Within r2SCAN+rVV10, C11H15N5O3 (P-1) is found to have a mean C Bader volume of 8.1 Å³, a mean H Bader volume of 5.2 Å³, a mean O Bader volume of 16.5 Å³ and a mean N Bader volume of 13.8 Å³.